Calculated properties

crystal  space group  theory  result
HgRb2Cs2P2  R-3m  r2SCAN+rVV10 shifted to the HSE06 gap  long-wavelength limit of the optical refractive index n∞ 2.29; electronic contribution to the dielectric constant 5.26; 589 nm refractive index 2.76; long-wavelength birefringence 0.474; birefringence Δn at 589 nm 0.844; direct-transition absorption onset at α = 1 × 10⁴ cm⁻¹ 2.31 eV
CsBr3  Pnma  r2SCAN+rVV10 shifted to the HSE06 gap  long-wavelength limit of the optical refractive index n∞ 2.03; electronic contribution to the dielectric constant 4.14; 589 nm refractive index 2.18; long-wavelength birefringence 0.602; birefringence Δn at 589 nm 0.785; constringence 8.8